Pt substituting for Rh in ScRhSi3 (space group Cmmm) (10% Pt) was studied in r²SCAN, where its density of states within about 0.4 eV of the Fermi level equals 0.386 states/eV per atom.
Cu2ZnGeSTe3 (space group Amm2) (at a pressure of 3 GPa) was studied in r²SCAN, where its density of states within about 0.4 eV of the Fermi level equals 0.286 states/eV per atom.
CaRu2BSi2 (space group P4/mmm) was studied in PBEsol, where its density of states within about 0.4 eV of the Fermi level equals 0.331 states/eV per atom.
Within OFR2, Mg4Ta3TiN8 (space group R-3m) is found to have a density of states within about 0.4 eV of the Fermi level of 0.279 states/eV per atom.